Q: What does HSE06 give for the (110) face of Sr<sub>2</sub>GeO<sub>4</sub> in P2<sub>1</sub>/m (film thickness 7.9 Å)?
A: The calculated electronic band gap is 3.87 eV.

Task: estimate the r²SCAN result for ordered Ba<sub>0.5</sub>Sr<sub>0.5</sub>In<sub>3</sub> in Pmm2.
Answer: electronic density of states at the Fermi level N(E<sub>F</sub>) 0.37 per eV per atom

Task: estimate the r²SCAN result for Y3PtAl5 in P-62m.
Answer: plasma frequency 3.01 eV, root mean square (RMS) electron velocity on the Fermi surface 5.13 ×10⁵ m/s, ρλ 29.1 ×10⁻¹⁶ Ω m², smallest intraband plasma frequency 2.98 eV, largest principal plasma frequency 3.08 eV and ρλ product along the best axis 26.4 ×10⁻¹⁶ Ω m²

Task: estimate the r2SCAN+rVV10 result for the (100) face of AgYSe<sub>2</sub> in P-42<sub>1</sub>m (film thickness 13.2 Å).
Answer: surface IP 6.14 eV